Computed values

Compound & Symmetry & System & Method & Surface electron affinity [eV] \\
\hline
AuNSr$_2$ & R3m & (11$\bar{2}$0) surface plane, 5.7 Å thick film & DFT (r2SCAN) & 2.31 \\
Cu$_4$S$_4$Zr & I$\bar{4}$2m & (001) surface plane, 10.7 Å thick film & hybrid DFT (HSE06) & 4.38 \\
CaO$_3$V & P$\bar{1}$ & (001) surface plane, terminated by Ca over 3 O, from the bulk band edges & r2SCAN+U & 1.65 \\
La$_2$Ni$_2$O$_5$ & P4$_2$/m & (101) surface plane, 8.3 Å thick film & HISS+SOC & 2.54 \\
K2SrCr2O8 & R-3m & (01-15) surface, ending in O over 2 O, from the bulk band edges & hybrid DFT (HSE06) & 3.64 \\
Ag$_2$CdGeSe$_3$Te & Cm & (110) surface plane, terminated by half a layer of Cd over Te, from the bulk band edges & r2SCAN+rVV10 & 4.86 \\
zinc aluminum sulfide & I-4 & (110) face, top layer a half layer of AlS2, then ZnAlS2, from the bulk band edges & DFT (r2SCAN) & 3.86 \\
As$_3$SbTe$_6$ & P2$_1$/m & (10$\bar{2}$) surface plane, terminated by Te over SbTe, from the bulk band edges & r2SCAN+rVV10 & 4.32 \\
Se$_7$TeZn$_8$ & F$\bar{4}$3m & (110) surface plane, terminated by Zn$_4$TeSe$_3$ over Zn$_4$Se$_4$, from the bulk band edges & hybrid DFT (HSE06) & 3.98 \\
BeP2O6 & C2221 & (110) surface, ending in O over O, P, O and BePO, from the bulk band edges & hybrid DFT (HSE06) & 3.78 \\
MgNaO$_2$Rb & C2/c & (001) surface plane, 4.6 Å thick film & hybrid DFT (HSE06) & 1.41 \\
N$_2$SiSr & P2$_1$/c & (010) surface plane, terminated by Sr over N, from the bulk band edges & DFT (r2SCAN) & 0.40 \\